When rutile-type CoF2 (600 K) is calculated with r2SCAN+U, the lattice thermal conductivity (a) is 3.9 W/(m K), the lattice thermal conductivity (b) is 3.9 W/(m K) and the lattice thermal conductivity (c) is 6.3 W/(m K). When cubic Ba2HoReO6 [Fm-3m, cubic] is calculated with r²SCAN, the field gradient Vzz (Ba) is -0.16 ×10²¹ V/m², the field gradient's asymmetry (Ba) is 0.00, the quadrupole coupling size (Ba) is 0.885 MHz, the highest NQR line (Ba) is 0.442 MHz, the field gradient Vzz (O) is 2.22 ×10²¹ V/m² and the field gradient's asymmetry (O) is 0.12. When AlS [P63/mmc] is calculated with AMSET without the carriers' screening of phonons (r2SCAN's bands fitted to HSE06's, with spin-orbit coupling), the share of polar phonons in the pure crystal's scattering of electrons at 600 K is 89 %, the ratio of the best axis's peak power factor with electrons at 600 K by AMSET to the worst axis's at that doping is 1.3, the peak power factor with electrons at 600 K by AMSET along the best axis is 17.2 μW/(cm K²), the conductivity with 10¹⁹ electrons per cm³ at 600 K by AMSET is 39 S/cm and the mobility with 10¹⁹ electrons per cm³ at 600 K by AMSET is 24 cm²/(V s). We ran r²SCAN on the (111) surface of beta-NiGa (terminated by a half-occupied layer of Ni over Ga) and found that its outer atoms move out from slab middle (Ni) is -0.39 Å. We ran LDA on ScNbP [Pnma] and found that its density is 5.75 g/cm³, its energy above competing phases is -73 meV/atom and its states at Fermi level is 0.50 per eV per atom. We ran r²SCAN on tetragonal Sc5GaSb2 [I4/mcm, tetragonal] and found that its quadrupole coupling size (Sb) is 154 MHz and its highest NQR line (Sb) is 40.9 MHz. We ran r2SCAN+U on rhombohedral UCmO4 [R-3m, rhombohedral] and found that its electron density of states mass is 7.5 m_e, its effective density of conduction states at 300 K is 5.1e+20 per cm³, its distance to the next conduction band of its spin is 0.03 eV, its hole mass is 3.9 m_e, its hole density of states mass is 4.1 m_e and its effective density of valence states at 300 K is 2.1e+20 per cm³. When CsNa2SbCl6 [R3] is calculated with r2SCAN+rVV10, the field gradient Vzz (Cs) is 5.59 ×10²¹ V/m², the field gradient's asymmetry (Cs) is 0.00, the quadrupole coupling size (Cs) is 0.464 MHz, the highest NQR line (Cs) is 0.099 MHz, the field gradient Vzz (Sb) is -4.53 ×10²¹ V/m² and the field gradient's asymmetry (Sb) is 0.00. When F on Te's site in MgCdTe2 [R3m] (site 3a at 0 0 0.37) is calculated with r2SCAN+rVV10 with HSE06 band edges, the transition level above valence band (+1/-1) is 1.50 eV and the transition level below conduction band (+1/-1) is 0.72 eV. We ran r²SCAN on CrFeAs [P-62m] and found that its electrons per atom (filled shells, As 4p) is 4.1 and its band centre from the Fermi level (filled shells, As 4p) is -4.50 eV. When a rhenium dopant on a germanium site (Re_{Ge}) in tetragonal Hf3Ge2 [P4/mbm, tetragonal] (1/12 substitution) is calculated with MS-B86bl, the density of states within about 0.4 eV of the Fermi level is 0.660 states/eV per atom. When tetragonal HfZrIn2 [P4/mmm, tetragonal] is calculated with r²SCAN, the plasma frequency is 4.90 eV, the rms Fermi velocity is 5.96 ×10⁵ m/s, the resistivity times mean free path is 12.6 ×10⁻¹⁶ Ω m², the lowest plasma frequency is 4.27 eV, the highest plasma frequency is 5.18 eV and the resistivity times mean free path along best axis is 11.3 ×10⁻¹⁶ Ω m². We ran r²SCAN on monoclinic La3Al15Ge5O37 [Cc, monoclinic] (remark: doubtful: the cell isn't fully relaxed) and found that its mean electron effective mass is 0.50 electron masses. We ran r2SCAN + SOC on monoclinic Rb2Be(SO4)2·2H2O [P2_1/c, monoclinic] and found that its valence spin splitting is 0.00 meV, its valence spin splitting coefficient α is 0.00 eV Å, its conduction spin splitting is 0.00 meV and its conduction spin splitting coefficient α is 0.00 eV Å. We ran r2SCAN+rVV10 on orthorhombic Rb2AuVSe4 [Fddd, orthorhombic] and found that its nearest neighbours (V–Se) is 2.31 Å, its nearest neighbours (Au–Se) is 2.57 Å and its nearest neighbours (Rb–Se) is 3.40 Å. When P63/m Ti3Se4(10-10) on R32 Ga7Te10(01-12) is calculated with r2SCAN+rVV10 (remark: this method failed a lab check: work of separation), the work of separation is 1.05 J/m². We ran r2SCAN+rVV10 on ilmenite-type CaPbO3 and found that its volume is 14.3 Å³ per atom. We ran r²SCAN on a neutral O vacancy in Li7NbO6 [R3] (site 9b at 0.05 0.68 0.1, O-rich) and found that its unrelaxed formation energy is 7.02 eV and its change of net moment is 0.0 μB. We ran HSE06 on monoclinic IrOsSbTeS2 [P2_1, monoclinic] and found that its calculated band gap is 1.22 eV. When orthorhombic KPaPuS4 [Imma, orthorhombic] is calculated with r2SCAN+rVV10, the site moments (Pa) is 0.93 μB and the site moments (Pu) is 4.76 μB. When triclinic C4H10N8O6 [P-1, triclinic] is calculated with r2SCAN+rVV10, the electrons per atom (filled shells, N 2p) is 3.3 and the band centre from the valence band top (filled shells, N 2p) is -6.03 eV. We ran r2SCAN+rVV10 on SmSbTe [P4/nmm] and found that its colour CIELAB (L*) is 63, its colour CIELAB (a*) is 7, its colour CIELAB (b*) is -11 and its colour CIELAB (C*) is 13. When monoclinic Ba6SbSe2I3 [C2/m, monoclinic] is calculated with HSE06, the calculated band gap with spin-orbit coupling is 0.00 eV. We ran r2SCAN with HSE06's shift on melt-quenched amorphous Se0.67Te0.28As0.05 (remark: a learned potential made the glass) and found that its refractive index at 1550 nm is 3.635.